Within r2SCAN, HfW2O6 (space group Pnnm) is found to have a density ρ of 10.46 g/cm^3, a formation energy with respect to competing phases of 79 meV atom⁻¹ and an atomisation energy per atom of 6.96 eV per atom.
Sn₂Zr₃S₈ (space group C2/m) was studied in r²SCAN with spin–orbit coupling (remark: The undoped crystal's own electrons and holes change the coefficient by 10 μV/K or more up to 10¹⁸ per cm³ at 600 K and up to 10¹⁹ at 900 K, and the second set's often at heavier doping and lower temperature too. Those values hang on the gap, and on giving electrons and holes the same relaxation time. r2SCAN usually makes a gap too narrow. HSE06 gives these bands a gap of 1.03 eV), where its intrinsic conductivity normalised by the relaxation time τ at 600 K equals 0.010 ×10¹⁸ per Ω m s and its intrinsic conductivity normalised by the relaxation time τ at 900 K equals 0.16 ×10¹⁸ per Ω m s.
Within PBEsol+DMFT, SnZn₂Co₄Fe (space group P4/mmm) is found to have a largest long-lived d-shell local moment in the paramagnetic state of 2.513 Bohr magnetons and a max. d-shell μ_inst of 2.725 Bohr magnetons.
C₁₃H₁₃ClN₄O₆ (space group P-1) was studied in r²SCAN+rVV10, where its mean Bader charge on carbon atoms equals 0.39 e, its mean Bader charge on hydrogen atoms equals 0.17 e, its mean Bader charge on oxygen atoms equals -1.02 e, its mean Bader charge on nitrogen atoms equals -1.14 e and its mean Bader charge on chlorine atoms equals 3.30 e.
Within r²SCAN+rVV10, the (110) Cr₄GeTe₈ surface (space group F-43m) (terminated by CrTe₂ over Cr₂GeTe₄) is found to have a work function of 5.12 eV.
Mn₃MoW₂B₄ (space group Amm2) was studied in r2SCAN, where its n(W 5d) per atom summed over filled states equals 4.9, its band center ε_5d − E_F of occupied W states equals -3.81 eV, its n(Mo 4d) per atom summed over filled states equals 5.2, its band center ε_4d − E_F of occupied Mo states equals -3.59 eV, its n(Mn 3d) per atom summed over filled states equals 5.7 and its band center ε_3d − E_F of occupied Mn states equals -2.54 eV.
Within r²SCAN+U+rVV10, N₂H₇VO₅P (space group P2₁) is found to have a V rms displacement from equilibrium along a, ⟨u_a²⟩^(1/2), at 298 K of 0.101 Å, a V rms displacement from equilibrium along b, ⟨u_b²⟩^(1/2), at 298 K of 0.090 Å, an rms displacement of V along c at 298 K of 0.099 Å, a P rms displacement from equilibrium along a, ⟨u_a²⟩^(1/2), at 298 K of 0.092 Å, a P rms displacement from equilibrium along b, ⟨u_b²⟩^(1/2), at 298 K of 0.085 Å and an rms displacement of P along c at 298 K of 0.094 Å.
Within r2SCAN, Al₁₅AgCu₄La₅ (space group I4mm) (NM calculation) is found to have a volume of 19.9 Å3/atom.
Within rev-vdW-DF2, aluminum monoselenide (AlSe) (space group Fm-3m) is found to have a density of states N(E) averaged over approximately E_F ± 0.2 eV of 0.461 states/eV per atom, an average Fermi velocity of 8.334 10⁵ m/s and an E − E(R3m) of 263.3 meV atom⁻¹.
cesium fluorochromate (CsCrO₃F) (space group Cc) was studied in HSE06 with spin-orbit coupling, where its difference between the direct and fundamental band gaps (HSE06+SOC) equals 0.00 eV and its decrease in the HSE06 bandgap on including SOC equals 0.00 eV.
Au₂Pd₃La (space group P6/mmm) was studied in MACE-MPA-0 (machine-learned potential), where its maximum phonon frequency at Γ (simulation cell) equals 216.6 cm-1.
Within r2SCAN, In₅ZnS₈ (space group F-43m) is found to have a second-order elastic constant C11 of 84.9 GPa, a second-order elastic constant C12 of 61.7 GPa and a second-order elastic constant C44 of 27.6 GPa.